Computed values

According to SevenNet-l3i5+D3(BJ) (machine-learned potential), calcium titanate-type MgAl2O4 has a unit cell volume (Z = 4) of 240.2 Å³.
According to DFT-r2SCAN, hafnium silicide (HfSi6) (Pmma) has a unit cell volume of 247.1 Å³, a number of atoms in the cell of 14 and a volume per atom of 17.65 Å³.